DFT results

## iron cobalt platinum nitride FeCo2PtN (P4/mmm)
r²SCAN+rVV10 results
magnetic moment: 6.56 μB per formula unit

## NbPr3O4I6 (P63/m)
r²SCAN+rVV10 results
remark: 4f moments left out
magnetic moment: 0.00 μB per formula unit

## europium zinc phosphide EuZn2P2 (P-3m1)
revPBE+D3 results
total magnetic moment: 7.0 μB per formula unit

## molybdenum titanium vanadium oxide MoTi2VO8 (Cmm2)
revPBE results
remark: another spin order may be lower
magnetic moment: 2.95 μB per formula unit

## HfBeZn intermetallic (Immm)
r²SCAN+rVV10 results
total spin moment: 0.00 μB per formula unit

## SnHPO3 (P-3)
r²SCAN results
magnetic moment: 0.00 μB/formula unit

## indium sulfide InS (R3m)
HSE06+D3 results
magnetic moment: 0.00 μB per formula unit

## Rb3Sc2USe6 (C2/m)
r²SCAN+rVV10 results
net magnetic moment: 3.0 μB/formula unit

## gadolinium aluminum hydride GdAlH6 (R-3m)
HSE06 results
remark: other calculations of this phase find no net moment
net magnetic moment: 7.00 μB per formula unit

## ZrCaGeO5 (P-1)
PBE results
total magnetic moment: 0.00 μB per formula unit

## Hf2Ag7 intermetallic (I4/mmm)
r²SCAN results
total spin moment: 0.00 μB/formula unit

## GeSi14C15 (Cm)
r²SCAN+rVV10 results
magnetic moment: 0.00 μB/formula unit

## zinc tin sulfide Zn2SnS4 (I-42m)
r²SCAN results
total spin moment: 0.00 μB/formula unit

## La2CrIr3P4 (P-4m2)
r²SCAN results
remark: other calculations of this phase find no net moment
magnetic moment: 2.94 μB/formula unit

## Ru2FePb intermetallic (Fm-3m)
PBEsol results
remark: another spin order may be lower
total magnetic moment: 4.21 μB per formula unit

## Mn3Cs2SiF12 (R-3m)
r²SCAN results
remark: another spin order may be lower
total spin moment: 5.00 μB/formula unit

## lanthanum copper antimonide La3Cu3Sb4 (I-43d)
r²SCAN+rVV10 results
net magnetic moment: 0.00 μB/formula unit

## CoGeMoSe6 (P21/c)
r²SCAN+rVV10 results
total magnetic moment: 0.00 μB/formula unit

## magnesium manganese scandium sulfide Mg2MnSc3S8 (C2/m)
r²SCAN results
net moment: 4.00 μB/formula unit

## cesium aluminum tungsten oxide CsAlW2O8 (P-3m1)
r²SCAN+rVV10 results
total spin moment: 0.00 μB per formula unit

## V3Mg2Pb2NaO12 (I41/acd)
r²SCAN+U results
magnetic moment: 0.00 μB/formula unit

## MnFe intermetallic (P4/nmm)
PBEsol results
remark: other calculations of this phase find no net moment
magnetic moment: 2.95 μB/formula unit

## Al4CdP4S (R3m)
r²SCAN results
magnetic moment: 0.00 μB/formula unit

## LiPd3NbTe4 (P-43m)
PBE results
total spin moment per formula unit: 0.00 μB

## NiNbO4 (P2/c)
PBEsol results
total magnetic moment per formula unit: 1.00 μB

## Co7Ir3 (C2/m)
r²SCAN results
total spin moment per formula unit: 16.4 μB

## samarium copper phosphide SmCuP2 (I4/mmm)
r²SCAN results
remark: 4f moments left out
magnetic moment: 0.00 μB/formula unit

## BaAgIn3 intermetallic (I4mm)
r²SCAN results
total spin moment: 0.00 μB/formula unit

## CrOCl (Pmmn)
optB88-vdW results
remark: in its own antiferromagnetic order
net magnetic moment: 0.00 μB per formula unit

## Ni5HfO4(BO3)2 (Pbam)
r²SCAN+U results
total magnetic moment per formula unit: 0.00 μB

## ThLa3O5N (Pm)
r²SCAN results
net moment: 0.00 μB/formula unit

## Nb3Co2Ga intermetallic (Fd-3m)
r²SCAN results
total magnetic moment per formula unit: 2.95 μB